First-principles data

formula & symmetry & system & functional & remark & result \\
\hline
Ag3BrF5 & No. 12 & - & r2SCAN meta-GGA & - & density of states at the Fermi energy 0.25 per eV per atom \\
Ba6Ni5O15 & No. 155 & temperature: 300 & r2SCAN+U & without scattering by spins & largest eigenvalue of κ_lat (r2SCAN+U, phonon BTE, T = 300 K) 2.55 W/m-K; r2SCAN+U BTE mean phonon thermal conductivity at 300 K neglecting phonon-isotope scattering 2.13 W/m-K; a-axis lattice thermal conductivity κ_lat at 300 K (r2SCAN+U, phonon BTE) 1.90 W/m-K; lattice contribution to the thermal conductivity along b at 300 K (Peierls–Boltzmann equation, r2SCAN with a Hubbard U correction) 1.90 W/m-K; r²SCAN+U Boltzmann transport lattice thermal conductivity κ_lat along [001] at 300 K 2.55 W/m-K \\
ZrNb5C5 & No. 12 & - & PBEsol+DMFT at 600 K with a fixed double counting, paramagnetic & - & paramagnetic DMFT band gap 0.0 eV; m*/m_band (DMFT) 1.07; electronic specific heat coefficient γ per formula unit from dynamical mean-field theory 10.0 mJ/(mol K²); maximum root-mean-square z component of the instantaneous local moment in DMFT 1.68 μB; largest long-lived local moment of the paramagnet along a single axis from dynamical mean-field theory 0.08 μB \\
As(0001) deposited on Cu3Al(001) & - & - & r2SCAN+rVV10 & - & interface separation energy 1.01 J m-2; shortest interatomic distance across the interface 2.34 Å; work function difference (As minus Cu3Al) -0.32 eV \\
Si0.625Ge0.375/Ge on Ge(001) & - & - & HSE06+SOC & - & conduction-band offset (Ge minus Si0.625Ge0.375) 0.459 eV; valence-band offset (Si0.625Ge0.375 minus Ge) -0.346 eV; calculated band gap of Si0.625Ge0.375 0.602 eV; calculated band gap of Ge 0.716 eV \\
InAl2Sb3 & Imm2 & - & DFT-LDA & - & polycrystalline transverse sound velocity 2.418 km s⁻¹; θD from elastic constants 257.8 K \\
BaLaAlS4 & No. 11 & - & r2SCAN+rVV10 & - & E(VB) − E(VB−1) 0.29 eV \\
Fe17O18 & No. 2 & - & r2SCAN+U & - & Fe–O nearest-neighbor distance 1.99 Å \\